First-principles data

r2SCAN+U gives BaSrTiF6 (space group Pc, no. 7) a heat of formation of -3.88 eV/atom.

r2SCAN meta-GGA gives Pb15TiO17 (space group Pmm2, no. 25) a powder SHG coefficient of 2.53 pm/V, a maximum SHG coefficient d for parallel pump and harmonic polarizations of 3.36 pm/V and a nonlinear optical Miller delta δM of 0.019 pm/V.

r2SCAN+rVV10 predicts that cubic Na3SbSe4 (space group I-43m) has a Bader partial charge averaged over Na sites of 0.87 e, a Bader partial charge averaged over Sb sites of 1.16 e and a Bader partial charge averaged over Se sites of -0.94 e.

r2SCAN meta-GGA gives Sr2Pt4SnAs3 (space group P-4m2) a L* of 74, an a* coordinate in CIELAB color space of -1, a b* value of 10 and a chroma (C*ab) of 10.

r2SCAN meta-GGA gives MnRh2Al3 (space group P4/mmm) (+1.5% biaxial strain in the (001) plane) a relative change in the (001) interplanar spacing of -1.724 %.

r2SCAN+rVV10 gives Ba2NpTiS6 (space group Fm-3m, no. 225) a local magnetic moment on Np of 2.78 μ_B and a local magnetic moment on Ti of 0.06 μ_B.

r2SCAN meta-GGA gives La6Pd5Pt (space group Immm, no. 71) an optical reflectivity R at 450 nm of 48 %, an optical reflectivity R at 550 nm of 53 %, an optical reflectivity R at 633 nm of 48 % and an optical reflectivity R at 650 nm of 48 %.

HSE06 hybrid DFT gives CeHPo (space group P-6m2, no. 187) a calculated Eg of 2.18 eV.

r2SCAN meta-GGA gives Ba2MgAg6Ga (space group R-3m, no. 166) a worst-axis resistivity scaling figure of merit ρ0 × λ of 30.6 ×10⁻¹⁶ Ω m².

r2SCAN with spin–orbit coupling gives Rb2NaInBr6 (space group I4/m, no. 87) a valence-band spin-splitting energy of 0.00 meV, a spin-splitting coefficient αVB of 0.00 eV Å, a spin-orbit-induced spin splitting in the conduction band of 0.00 meV and a conduction-band spin-splitting coefficient α of 0.00 eV Å.

G0W0 with spin-orbit coupling gives Sr7Si21N32 (space group Pm, no. 6) a calculated Eg of 3.73 eV.

r2SCAN shifted to the HSE06 gap predicts that In2WO6 (space group P212121) has a long-wavelength refractive index of 2.17, an electronic dielectric constant of 4.72, a real refractive index (589 nm) of 2.25, a Δn(λ → ∞) of 0.039, an optical anisotropy Δn (589 nm) of 0.037 and an Abbe number Vd of 21.

HSE06+D3 predicts that MgIn2GeN4 (space group I-42m) has a volume per atom of 13.2 A^3/atom.

r2SCAN meta-GGA gives HfPdAl2 (space group P4/mmm) a heat of formation of -0.69 eV/atom.

HSE06 hybrid DFT predicts that AlGeO3(0001) (space group P-31m, no. 162) (terminated by Ge over 3 O, from the bulk band edges) has a surface ionization energy of 6.84 eV.

r2SCAN meta-GGA gives NaAgCaF4 (space group Imma, no. 74) an electron effective mass along the b axis of 0.68 m_0, an electron effective mass along the c axis of 0.70 m_0 and an electron effective mass along a of 0.71 m_0.

vdW-DF-C09 gives cinnabar (HgS) (space group P3221, no. 154) a ΔE relative to the ZB phase of -64.46 meV/atom.

r2SCAN meta-GGA gives SrLa2Ni2 (space group P4/mbm, no. 127) an interband imaginary permittivity ε″ at 3 eV of 12 and an interband imaginary permittivity ε″ at 5 eV of 3.5.

r2SCAN with spin–orbit coupling gives Ba2Ca2P2S (space group I4/mmm, no. 139) (remark: The undoped crystal's own electrons and holes change the coefficient by 10 μV/K or more up to 10¹⁹ per cm³ at 900 K, and the second set's often at heavier doping and lower temperature too. Those values hang on the gap, and on giving electrons and holes the same relaxation time. r2SCAN usually makes a gap too narrow. HSE06 gives these bands a gap of 1.13 eV) an intrinsic a-axis conductivity per unit relaxation time (σa/τ) at T = 600 K of 0.0040 ×10¹⁸ per Ω m s, an intrinsic a-axis conductivity per unit relaxation time (σa/τ) at T = 900 K of 0.092 ×10¹⁸ per Ω m s, a σc/τ (undoped, 600 K) of 0.0023 ×10¹⁸ per Ω m s and a σc/τ (undoped, 900 K) of 0.038 ×10¹⁸ per Ω m s.

r2SCAN meta-GGA predicts that Ba5GaIr2O11 (space group Pnma) has a calculated Eg of 0.20 eV.

r2SCAN+rVV10 gives AgIn5Te8 (space group P-42m, no. 111) (at 600 K) an a-axis lattice thermal conductivity of a single 100 nm grain of 0.81 W m-1 K-1, a lattice thermal conductivity along the b axis within a single 100 nm grain of 0.81 W m-1 K-1 and a c-axis lattice thermal conductivity of a single 100 nm grain of 0.39 W m-1 K-1.

r2SCAN meta-GGA predicts that ScCo5 (space group F-43m) has an optical dielectric constant (real part, 633 nm) of -8.5 and an ε2 at 633 nm of 25.

B3LYP gives Na2MnGe2Se6 (space group I4/mcm, no. 140) a heat of formation of -0.78 eV/atom.

r2SCAN meta-GGA predicts that NaZnPO4 (space group P21/c, no. 14) has a K/μ of 2.46, a longitudinal speed of sound of 5.03 km s⁻¹, a transverse wave speed cT of 2.58 km s⁻¹, a Debye sound velocity vD of 2.90 km s⁻¹, a θD of 361 K and a lower limit of lattice thermal conductivity of 0.99 W m-1 K-1.